{"formula": "Tl3InO6", "sg": "R-3", "xc": "r2SCAN meta-GGA", "thallium 6s occupation number per atom": 0.8, "occupied Tl 6s band centre relative to the VBM [eV]": -4.92, "thallium 6p occupation number per atom": 0.7, "occupied Tl 6p band centre relative to the VBM [eV]": -2.44, "indium 5s occupation number per atom": 0.5, "occupied In 5s band centre relative to the VBM [eV]": -4.32}
{"formula": "Bi2ZnTiO6", "sg": "Amm2", "xc": "r2SCAN meta-GGA", "bismuth 6s occupation number per atom": 1.7, "occupied Bi 6s band centre relative to the VBM [eV]": -8.09, "bismuth 6p occupation number per atom": 1.4, "occupied Bi 6p band centre relative to the VBM [eV]": -3.19, "zinc 3d occupation number per atom": 9.9, "occupied Zn 3d band centre relative to the VBM [eV]": -4.06}
{"formula": "TlNiMnSe3", "sg": "P2_1/m", "xc": "r2SCAN meta-GGA", "thallium 6s occupation number per atom": 1.9, "DOS-weighted average of E − E_F over occupied Tl 6s states [eV]": -5.10, "thallium 6p occupation number per atom": 1.0, "nickel 3d occupation number per atom": 8.7, "DOS-weighted average of E − E_F over occupied Ni 3d states [eV]": -2.20, "manganese 3d occupation number per atom": 5.3}
{"formula": "Ca2MgRh4As3", "sg": "P-4m2", "xc": "r2SCAN meta-GGA", "rhodium 4d occupation number per atom": 8.5, "DOS-weighted average of E − E_F over occupied Rh 4d states [eV]": -2.67, "arsenic 4s occupation number per atom": 1.6, "DOS-weighted average of E − E_F over occupied As 4s states [eV]": -12.03, "arsenic 4p occupation number per atom": 3.8, "DOS-weighted average of E − E_F over occupied As 4p states [eV]": -4.31}
{"formula": "Dy2Ni12As7", "sg": "P-6", "xc": "r2SCAN meta-GGA", "dysprosium 5d occupation number per atom": 2.4, "DOS-weighted average of E − E_F over occupied Dy 5d states [eV]": -3.36, "nickel 3d occupation number per atom": 8.9, "DOS-weighted average of E − E_F over occupied Ni 3d states [eV]": -2.13, "arsenic 4s occupation number per atom": 1.6, "DOS-weighted average of E − E_F over occupied As 4s states [eV]": -12.64}
{"formula": "Sr2Ag6ZnGa", "sg": "C2/m", "xc": "r2SCAN meta-GGA", "gallium 4p occupation number per atom": 3.0, "DOS-weighted average of E − E_F over occupied Ga 4p states [eV]": -2.26}
{"formula": "Y6AgGe2", "sg": "P-62m", "xc": "r2SCAN meta-GGA", "germanium 4p occupation number per atom": 3.3, "DOS-weighted average of E − E_F over occupied Ge 4p states [eV]": -2.08}
{"formula": "Fe2C", "sg": "P-31m", "xc": "r2SCAN meta-GGA", "iron 3d occupation number per atom": 6.6, "DOS-weighted average of E − E_F over occupied Fe 3d states [eV]": -3.10, "carbon 2p occupation number per atom": 3.5, "DOS-weighted average of E − E_F over occupied C 2p states [eV]": -5.91}
{"formula": "La3PdAu3", "sg": "Imm2", "xc": "r2SCAN meta-GGA", "gold 5d occupation number per atom": 9.5, "DOS-weighted average of E − E_F over occupied Au 5d states [eV]": -5.00}
{"formula": "Ba2As", "sg": "I4/mmm", "xc": "r2SCAN+rVV10", "barium 5p occupation number per atom": 6.0, "DOS-weighted average of E − E_F over occupied Ba 5p states [eV]": -14.54, "arsenic 4s occupation number per atom": 1.8, "DOS-weighted average of E − E_F over occupied As 4s states [eV]": -10.14, "arsenic 4p occupation number per atom": 4.9, "DOS-weighted average of E − E_F over occupied As 4p states [eV]": -2.21}
{"formula": "Pr5Ga3", "sg": "P4/ncc", "xc": "r2SCAN meta-GGA", "praseodymium 5d occupation number per atom": 2.1, "DOS-weighted average of E − E_F over occupied Pr 5d states [eV]": -1.28, "gallium 4s occupation number per atom": 1.2, "DOS-weighted average of E − E_F over occupied Ga 4s states [eV]": -5.90, "gallium 4p occupation number per atom": 2.3, "DOS-weighted average of E − E_F over occupied Ga 4p states [eV]": -1.33}
{"formula": "Ba3InAlGe2", "sg": "Imm2", "xc": "r2SCAN meta-GGA", "aluminum 3p occupation number per atom": 2.5, "DOS-weighted average of E − E_F over occupied Al 3p states [eV]": -2.57, "germanium 4s occupation number per atom": 1.5, "DOS-weighted average of E − E_F over occupied Ge 4s states [eV]": -8.03, "germanium 4p occupation number per atom": 3.7, "DOS-weighted average of E − E_F over occupied Ge 4p states [eV]": -1.73}
{"formula": "Li3Pb2PaSe6", "sg": "C2/m", "xc": "r2SCAN+rVV10", "lead 6s occupation number per atom": 1.9, "occupied Pb 6s band centre relative to the VBM [eV]": -6.85, "lead 6p occupation number per atom": 1.6, "protactinium 6d occupation number per atom": 2.8, "protactinium 5f occupation number per atom": 1.7, "occupied Pa 5f band centre relative to the VBM [eV]": -1.35}
{"formula": "Nb4AuGaC2", "sg": "P-6m2", "xc": "r2SCAN meta-GGA", "niobium 4d occupation number per atom": 4.1, "DOS-weighted average of E − E_F over occupied Nb 4d states [eV]": -3.21, "gold 5d occupation number per atom": 9.5, "DOS-weighted average of E − E_F over occupied Au 5d states [eV]": -4.79, "gallium 4s occupation number per atom": 1.1, "DOS-weighted average of E − E_F over occupied Ga 4s states [eV]": -6.46}
{"formula": "Ca6Pd2Ga", "sg": "Immm", "xc": "r2SCAN meta-GGA", "palladium 4d occupation number per atom": 9.7, "DOS-weighted average of E − E_F over occupied Pd 4d states [eV]": -3.03, "gallium 4s occupation number per atom": 1.7, "DOS-weighted average of E − E_F over occupied Ga 4s states [eV]": -5.63, "gallium 4p occupation number per atom": 3.4, "DOS-weighted average of E − E_F over occupied Ga 4p states [eV]": -1.19}
{"formula": "RaPtCm2O5", "sg": "P4/mbm", "xc": "r2SCAN meta-GGA", "oxygen 2p occupation number per atom": 4.9, "occupied O 2p band centre relative to the VBM [eV]": -3.03}